formula, symmetry, case, theory, remark, result
"amorphous La–Al–O (20 at.% La, 20 at.% Al and 60 at.% O)", -, "C in an interstitial position (Cᵢ), site-averaged", HSE06 hybrid DFT, this method failed its lab check; a learned potential made the glass, effective U for charge state -3 -0.19 eV
Al₃Co₂Mn, "P4/mmm, tetragonal", -, r2SCAN meta-GGA, -, net spin moment 0.5 μ_B/atom
CoMn₄V₅, "P4/mmm, tetragonal", -, r2SCAN meta-GGA, -, Fermi-level density of states 0.51 per eV per atom
Cl₄CsIn₂Rb, "P2/m, monoclinic", -, HSE06 hybrid DFT, -, theoretical VBM–CBM gap 3.3 eV
CuLaSe₂, "P2₁/c, monoclinic", -, r2SCAN+rVV10 shifted to the HSE06 gap, -, "theoretical optical absorption onset relative to Eg 0.04 eV; photon energy hν at the 10 per micron onset of direct absorption 2.25 eV; direct optical absorption coefficient α at λ = 589 nm 7.1 per μm; ideal solar cell efficiency η (thickness L = 0.5 μm, direct absorption) 18.2 %"
delafossite silver indium oxide, "R3̄m, rhombohedral", -, SevenNet-l3i5 (machine-learned potential), -, Hill-averaged shear modulus GH 28.39 GPa; polycrystalline Young's modulus (Hill) 78.47 GPa; single-crystal elastic constant C11 152.1 GPa; single-crystal elastic constant C12 71.04 GPa; single-crystal elastic constant C13 78.46 GPa; single-crystal elastic constant C33 275.3 GPa
CoFeSi₂Sr, "I4̄m2, tetragonal", (001) in-plane biaxial strain of +2.25%, HSE06 hybrid DFT, without LO-TO splitting, ω_max(Γ) 403 cm-1
FrHPd, "Cmcm, orthorhombic", -, PET-MAD-S 1.6 (machine-learned potential), -, lowest zone-centre optic mode frequency (negative when imaginary) 31.85 cm-1
huntite-type gadolinium gallium borate, -, -, r2SCAN meta-GGA, -, magnetic moment on the gadolinium atom 6.89 Bohr magnetons
La4GeBi2, I-42d, -, r2SCAN+rVV10, -, DOS at the Fermi level (SOC included) 0.64 per eV per atom
FeLaSi₂, "Cmcm, orthorhombic", -, r2SCAN meta-GGA, -, atomic volume 19 Å³/atom
amorphous Hf₀.₉₅Si₀.₀₅O₂, -, -, r2SCAN+rVV10, a learned potential made the glass, harmonic vibrational heat capacity per unit mass at 500 K 0.327 J/(g K); harmonic vibrational heat capacity per unit mass at 600 K 0.339 J/(g K)
Al₂MgTe₄, "I4̄, tetragonal", -, the RPA on formation and cohesion (on r2SCAN's orbitals), -, cohesive energy in the random-phase approximation 3.17 eV/atom; RPA formation energy -0.78 eV/atom
BaGa₃Zn, "I4mm, tetragonal", -, r2SCAN meta-GGA, -, G-modulus 32 GPa; tensile modulus 80 GPa
AgHg₂InSe₄, "I4̄2m, tetragonal", -, r2SCAN meta-GGA, -, lowest zone-centre optic mode frequency (negative when imaginary) 20.19 cm-1
CCuFeLa, "P4/nmm, tetragonal", -, r2SCAN meta-GGA, "The state that began with all its spins parallel has moments of quite other sizes, and lies 36 meV per spin above this order in r2SCAN, which is far less than in the model. So its spins don't follow the model, and none of these values can be relied on", average spin moment per Fe atom including induced moments 1.06 Bohr magnetons